tetragonal hafnium chromium silicide (HfCrSi) (space group P4/nmm, No. 129) by DFT (r2SCAN) => EFG V_zz (Hf) -5.80 ×10²¹ V/m², quadrupole asymmetry parameter for hafnium 0.00, Hf quadrupolar coupling constant C_Q (absolute value) 472 MHz, highest-frequency Hf NQR line 101 MHz, EFG V_zz (Cr) 0.81 ×10²¹ V/m², quadrupole asymmetry parameter for chromium 0.00
rhombohedral Zr4CuC2N (space group R-3m, No. 166) by DFT (r2SCAN) => EFG V_zz (N) -0.58 ×10²¹ V/m², quadrupole asymmetry parameter for nitrogen 0.00, N quadrupolar coupling constant C_Q (absolute value) 0.287 MHz, highest-frequency N NQR line 0.215 MHz
orthorhombic Ta-Nb-W compound TaNb4W3 (space group Pmna, No. 53) by DFT (r2SCAN) => EFG V_zz (Ta) 11.5 ×10²¹ V/m², quadrupole asymmetry parameter for tantalum 0.81, Ta quadrupolar coupling constant C_Q (absolute value) 880 MHz, highest-frequency Ta NQR line 175 MHz
cubic niobium zinc carbide (Nb4Zn2C) (space group Fd-3m, No. 227) by DFT (r2SCAN) => EFG V_zz (Zn) 3.70 ×10²¹ V/m², quadrupole asymmetry parameter for zinc 0.00, Zn quadrupolar coupling constant C_Q (absolute value) 10.9 MHz, highest-frequency Zn NQR line 3.28 MHz, EFG V_zz (C) -0.37 ×10²¹ V/m², quadrupole asymmetry parameter for carbon 0.00
monoclinic NaVSe2F2 (space group P21, No. 4) by DFT (r2SCAN) => EFG V_zz (Na) -0.44 ×10²¹ V/m², quadrupole asymmetry parameter for sodium 0.65, Na quadrupolar coupling constant C_Q (absolute value) 1.11 MHz, highest-frequency Na NQR line 0.593 MHz, EFG V_zz (V) -2.35 ×10²¹ V/m², quadrupole asymmetry parameter for vanadium 0.86
hexagonal scandium zirconium iridium telluride (Sc3Zr3IrTe2) (space group P-62m, No. 189) by DFT (r2SCAN) => EFG V_zz (Sc) -3.62 ×10²¹ V/m², quadrupole asymmetry parameter for scandium 0.62, Sc quadrupolar coupling constant C_Q (absolute value) 19.2 MHz, highest-frequency Sc NQR line 3.96 MHz, EFG V_zz (Zr) -6.27 ×10²¹ V/m², quadrupole asymmetry parameter for zirconium 0.67
monoclinic SrBiO(BO3) (space group C2/m, No. 12) by DFT (r2SCAN) => EFG V_zz (Sr) -2.57 ×10²¹ V/m², quadrupole asymmetry parameter for strontium 0.80, Sr quadrupolar coupling constant C_Q (absolute value) 18.9 MHz, highest-frequency Sr NQR line 2.99 MHz, EFG V_zz (Bi) -86.4 ×10²¹ V/m², quadrupole asymmetry parameter for bismuth 0.40
tetragonal sodium phosphide (NaP7) (space group I41/acd, No. 142) by DFT (r2SCAN) => EFG V_zz (Na) -1.05 ×10²¹ V/m², quadrupole asymmetry parameter for sodium 0.03, Na quadrupolar coupling constant C_Q (absolute value) 2.64 MHz, highest-frequency Na NQR line 1.32 MHz
trigonal InGeTaO6 (space group P-31c, No. 163) by DFT (r2SCAN) => EFG V_zz (O) 6.63 ×10²¹ V/m², quadrupole asymmetry parameter for oxygen 0.88, O quadrupolar coupling constant C_Q (absolute value) 4.10 MHz, highest-frequency O NQR line 1.11 MHz
orthorhombic rubidium platinum sulfide (Rb2PtS2) (space group Immm, No. 71) by r²SCAN+rVV10 => EFG V_zz (Rb) 4.04 ×10²¹ V/m², quadrupole asymmetry parameter for rubidium 0.75, Rb quadrupolar coupling constant C_Q (absolute value) 13.0 MHz, highest-frequency Rb NQR line 7.10 MHz, EFG V_zz (S) -10.7 ×10²¹ V/m², quadrupole asymmetry parameter for sulfur 0.61
cubic barium yttrium rhenium oxide (Ba2YReO6) (space group Fm-3m, No. 225) by DFT (r2SCAN) => EFG V_zz (Ba) 0.00 ×10²¹ V/m², EFG V_zz (Y) 0.00 ×10²¹ V/m², EFG V_zz (Re) 0.00 ×10²¹ V/m², EFG V_zz (O) 2.27 ×10²¹ V/m², quadrupole asymmetry parameter for oxygen 0.00, O quadrupolar coupling constant C_Q (absolute value) 1.41 MHz
monoclinic samarium protactinium selenide (SmPaSe4) (space group C2/m, No. 12) by r²SCAN+rVV10 => EFG V_zz (Pa) 20.8 ×10²¹ V/m², quadrupole asymmetry parameter for protactinium 0.29
monoclinic Ba2LaCo2TaO8 (space group P2/m, No. 10) by r²SCAN+U => EFG V_zz (Ba) 2.03 ×10²¹ V/m², quadrupole asymmetry parameter for barium 0.27, Ba quadrupolar coupling constant C_Q (absolute value) 11.6 MHz, highest-frequency Ba NQR line 5.86 MHz, EFG V_zz (La) -3.82 ×10²¹ V/m², quadrupole asymmetry parameter for lanthanum 0.29
orthorhombic Zr-Ga compound ZrGa2 (space group Cmmm, No. 65) by DFT (r2SCAN) => EFG V_zz (Zr) 2.65 ×10²¹ V/m², quadrupole asymmetry parameter for zirconium 0.26, Zr quadrupolar coupling constant C_Q (absolute value) 11.3 MHz, highest-frequency Zr NQR line 3.33 MHz
rhombohedral potassium magnesium rhodium oxide (K2MgRh2O6) (space group R-3, No. 148) by DFT (r2SCAN) => EFG V_zz (K) -5.11 ×10²¹ V/m², quadrupole asymmetry parameter for potassium 0.00, K quadrupolar coupling constant C_Q (absolute value) 7.45 MHz, highest-frequency K NQR line 3.73 MHz, EFG V_zz (Mg) 0.73 ×10²¹ V/m², quadrupole asymmetry parameter for magnesium 0.00
monoclinic La-Mg-Ru compound La2Mg2Ru (space group C2/c, No. 15) by DFT (r2SCAN) => EFG V_zz (La) 13.4 ×10²¹ V/m², quadrupole asymmetry parameter for lanthanum 0.22, La quadrupolar coupling constant C_Q (absolute value) 66.9 MHz, highest-frequency La NQR line 14.3 MHz, EFG V_zz (Mg) -1.16 ×10²¹ V/m², quadrupole asymmetry parameter for magnesium 0.80
tetragonal Ti-V-Mo compound TiV3Mo4 (space group P4/mmm, No. 123) by DFT (r2SCAN) => EFG V_zz (Mo) -1.58 ×10²¹ V/m², quadrupole asymmetry parameter for molybdenum 0.78, Mo quadrupolar coupling constant C_Q (absolute value) 0.842 MHz, highest-frequency Mo NQR line 0.231 MHz
cubic gold chromium sulfide (AuCr2S4) (space group Fd-3m, No. 227) by DFT (r2SCAN) => EFG V_zz (Au) 0.00 ×10²¹ V/m², EFG V_zz (Cr) -1.07 ×10²¹ V/m², quadrupole asymmetry parameter for chromium 0.00, Cr quadrupolar coupling constant C_Q (absolute value) 3.88 MHz, highest-frequency Cr NQR line 1.94 MHz, EFG V_zz (S) 5.06 ×10²¹ V/m²
BaAgSb (space group P63/mmc) by r²SCAN+rVV10 => EFG V_zz (Ba) -0.81 ×10²¹ V/m², quadrupole asymmetry parameter for barium 0.00, Ba quadrupolar coupling constant C_Q (absolute value) 4.63 MHz, highest-frequency Ba NQR line 2.32 MHz, EFG V_zz (Ag) 17.5 ×10²¹ V/m², quadrupole asymmetry parameter for silver 0.00
rhombohedral magnesium mercury bromide (MgHg3Br8) (space group R-3m, No. 166) by r²SCAN+rVV10 => EFG V_zz (Mg) 0.052 ×10²¹ V/m², quadrupole asymmetry parameter for magnesium 0.01, Mg quadrupolar coupling constant C_Q (absolute value) 0.248 MHz, highest-frequency Mg NQR line 0.074 MHz
Zr4GaC2Bi (space group P-6m2) by DFT (r2SCAN) => EFG V_zz (Ga) -18.1 ×10²¹ V/m², quadrupole asymmetry parameter for gallium 0.00, Ga quadrupolar coupling constant C_Q (absolute value) 74.8 MHz, highest-frequency Ga NQR line 37.4 MHz, EFG V_zz (C) 0.16 ×10²¹ V/m², quadrupole asymmetry parameter for carbon 0.00
BaMo3(BO3)4 (space group C2) by r²SCAN+U => EFG V_zz (Ba) -9.97 ×10²¹ V/m², quadrupole asymmetry parameter for barium 0.63, Ba quadrupolar coupling constant C_Q (absolute value) 56.9 MHz, highest-frequency Ba NQR line 30.3 MHz
orthorhombic Gd-Ir-Al compound Gd2Ir3Al9 (space group Cmcm, No. 63) by DFT (r2SCAN) => EFG V_zz (Gd) -2.64 ×10²¹ V/m², quadrupole asymmetry parameter for gadolinium 0.58, Gd quadrupolar coupling constant C_Q (absolute value) 81.2 MHz, highest-frequency Gd NQR line 42.8 MHz
rhombohedral francium americium oxide (Fr8AmO6) (space group R-3, No. 148) by r²SCAN+rVV10 => EFG V_zz (O) 2.60 ×10²¹ V/m², quadrupole asymmetry parameter for oxygen 0.27, O quadrupolar coupling constant C_Q (absolute value) 1.61 MHz, highest-frequency O NQR line 0.476 MHz